{"compound": "intermetallic FeRh6Pd", "space_group": "P4/mmm, No. 123", "method": "r²SCAN", "mean Fe Bader volume [Å3]": 9.8, "mean Rh Bader volume [Å3]": 14.4, "mean Pd Bader volume [Å3]": 13.9}
{"compound": "IrPd3", "space_group": "I4/mmm", "method": "r²SCAN", "mean Ir Bader volume [Å3]": 16.4, "mean Pd Bader volume [Å3]": 14.1}
{"compound": "La4CoSnSb", "space_group": "Cmcm", "method": "r²SCAN", "mean La Bader volume [Å3]": 25.6, "mean Co Bader volume [Å3]": 20.0, "mean Sn Bader volume [Å3]": 49.6, "mean Sb Bader volume [Å3]": 48.5}
{"compound": "intermetallic MoFeGa", "space_group": "P-62m, No. 189", "method": "r²SCAN", "mean Mo Bader volume [Å3]": 15.2, "mean Fe Bader volume [Å3]": 12.3, "mean Ga Bader volume [Å3]": 13.5}
{"compound": "magnesium aluminum germanide (Mg2AlGe)", "space_group": "P2_1/m, No. 11", "method": "r²SCAN", "mean Mg Bader volume [Å3]": 7.0, "mean Al Bader volume [Å3]": 24.3, "mean Ge Bader volume [Å3]": 38.8}
{"compound": "Fe5Ni6Ga", "space_group": "Immm", "method": "r²SCAN", "mean Fe Bader volume [Å3]": 10.7, "mean Ni Bader volume [Å3]": 11.8, "mean Ga Bader volume [Å3]": 11.7}
{"compound": "aluminum telluride (Al2Te3)", "space_group": "Cc, No. 9", "method": "r2SCAN+rVV10", "mean Al Bader volume [Å3]": 8.6, "mean Te Bader volume [Å3]": 47.4}
{"compound": "intermetallic SrAg6Al6", "space_group": "Immm, No. 71", "method": "r²SCAN", "mean Sr Bader volume [Å3]": 17.6, "mean Ag Bader volume [Å3]": 22.2, "mean Al Bader volume [Å3]": 13.9}
{"compound": "strontium rhodium iridium boride (SrRhIrB2)", "space_group": "I-4m2, No. 119", "method": "r²SCAN", "mean Sr Bader volume [Å3]": 18.6, "mean Rh Bader volume [Å3]": 17.6, "mean Ir Bader volume [Å3]": 20.5, "mean B Bader volume [Å3]": 12.1}
{"compound": "Y8Sn5P", "space_group": "I-4", "method": "r²SCAN", "mean Y Bader volume [Å3]": 18.0, "mean Sn Bader volume [Å3]": 41.8, "mean P Bader volume [Å3]": 34.0}
{"compound": "PdCrO2", "space_group": "R-3m", "method": "r2SCAN+U", "mean Pd Bader volume [Å3]": 16.9, "mean Cr Bader volume [Å3]": 7.4, "mean O Bader volume [Å3]": 10.3}
{"compound": "intermetallic Mg3Ag7Ga2", "space_group": "I4/mmm, No. 139", "method": "r²SCAN", "mean Mg Bader volume [Å3]": 6.0, "mean Ag Bader volume [Å3]": 21.7, "mean Ga Bader volume [Å3]": 18.0}
{"compound": "intermetallic V3W3Mo", "space_group": "P-1, No. 2", "method": "r²SCAN", "mean V Bader volume [Å3]": 11.0, "mean W Bader volume [Å3]": 17.8, "mean Mo Bader volume [Å3]": 16.4}
{"compound": "titanium antimonide (Ti2Sb)", "space_group": "I4/mmm, No. 139", "method": "r²SCAN", "mean Ti Bader volume [Å3]": 13.2, "mean Sb Bader volume [Å3]": 30.4}
{"compound": "HfFe3Si2", "space_group": "C2/m", "method": "r²SCAN", "mean Hf Bader volume [Å3]": 13.7, "mean Fe Bader volume [Å3]": 12.3, "mean Si Bader volume [Å3]": 15.2}
{"compound": "Na2Ba3(CN2)4", "space_group": "P21/c", "method": "r²SCAN", "mean Na Bader volume [Å3]": 8.5, "mean Ba Bader volume [Å3]": 24.9, "mean C Bader volume [Å3]": 6.6, "mean N Bader volume [Å3]": 18.2}
{"compound": "cesium lithium uranium bromide (Cs3Li2UBr9)", "space_group": "P-3m1, No. 164", "method": "r2SCAN+U", "mean Cs Bader volume [Å3]": 40.8, "mean Li Bader volume [Å3]": 4.1, "mean U Bader volume [Å3]": 19.9, "mean Br Bader volume [Å3]": 41.8}
{"compound": "Sr6SbSe4", "space_group": "Cmcm", "method": "r2SCAN+rVV10", "mean Sr Bader volume [Å3]": 21.4, "mean Sb Bader volume [Å3]": 60.6, "mean Se Bader volume [Å3]": 41.8}
{"compound": "K4SbBr", "space_group": "C2/c", "method": "r2SCAN+rVV10", "mean K Bader volume [Å3]": 27.3, "mean Sb Bader volume [Å3]": 88.9, "mean Br Bader volume [Å3]": 52.7}
{"compound": "sodium cerium oxide (Na2CeO3)", "space_group": "C2/m, No. 12", "method": "r²SCAN", "mean Na Bader volume [Å3]": 8.6, "mean Ce Bader volume [Å3]": 15.9, "mean O Bader volume [Å3]": 17.4}
{"compound": "hafnium nickel arsenide (HfNi7As2)", "space_group": "I4/mmm, No. 139", "method": "r²SCAN", "mean Hf Bader volume [Å3]": 12.1, "mean Ni Bader volume [Å3]": 12.4, "mean As Bader volume [Å3]": 15.6}
{"compound": "zirconium molybdenum nitride (ZrMoN)", "space_group": "P4/nmm, No. 129", "method": "r²SCAN", "mean Zr Bader volume [Å3]": 11.6, "mean Mo Bader volume [Å3]": 17.0, "mean N Bader volume [Å3]": 11.8}
{"compound": "magnesium tin silicide (Mg8Sn2Si)", "space_group": "C2/m, No. 12", "method": "r²SCAN", "mean Mg Bader volume [Å3]": 11.3, "mean Sn Bader volume [Å3]": 53.9, "mean Si Bader volume [Å3]": 51.2}
{"compound": "thallium cerium neptunium selenide (Tl2CeNp2Se6)", "space_group": "C2/m, No. 12", "method": "r2SCAN+rVV10", "mean Tl Bader volume [Å3]": 32.6, "mean Ce Bader volume [Å3]": 20.8, "mean Np Bader volume [Å3]": 21.6, "mean Se Bader volume [Å3]": 36.2}
{"compound": "PuHfCl6", "space_group": "C2/m", "method": "r2SCAN+rVV10", "mean Pu Bader volume [Å3]": 22.4, "mean Hf Bader volume [Å3]": 12.1, "mean Cl Bader volume [Å3]": 30.7}
{"compound": "PtTi3Te6", "space_group": "R-3", "method": "r²SCAN", "mean Pt Bader volume [Å3]": 21.0, "mean Ti Bader volume [Å3]": 11.2, "mean Te Bader volume [Å3]": 32.7}
{"compound": "manganese tantalum selenide (MnTa4Se8)", "space_group": "F-43m, No. 216", "method": "r²SCAN", "mean Mn Bader volume [Å3]": 14.9, "mean Ta Bader volume [Å3]": 14.3, "mean Se Bader volume [Å3]": 27.1}
{"compound": "Ga2GeS", "space_group": "I-42d", "method": "r²SCAN", "mean Ga Bader volume [Å3]": 17.5, "mean Ge Bader volume [Å3]": 26.0, "mean S Bader volume [Å3]": 27.2}
{"compound": "Ta3GaSi", "space_group": "Cmmm", "method": "r²SCAN", "mean Ta Bader volume [Å3]": 15.9, "mean Ga Bader volume [Å3]": 16.1, "mean Si Bader volume [Å3]": 16.1}
{"compound": "indium telluride (In11Te16)", "space_group": "P-4m2, No. 115", "method": "r2SCAN+rVV10", "mean In Bader volume [Å3]": 21.5, "mean Te Bader volume [Å3]": 41.8}
{"compound": "bismuth manganese selenide (BiMn2Se4)", "space_group": "Cmcm, No. 63", "method": "r²SCAN", "mean Bi Bader volume [Å3]": 22.9, "mean Mn Bader volume [Å3]": 12.0, "mean Se Bader volume [Å3]": 27.8}
{"compound": "intermetallic Ba2RhAuGa", "space_group": "P4/nmm, No. 129", "method": "r²SCAN", "mean Ba Bader volume [Å3]": 31.7, "mean Rh Bader volume [Å3]": 22.1, "mean Au Bader volume [Å3]": 43.5, "mean Ga Bader volume [Å3]": 27.3}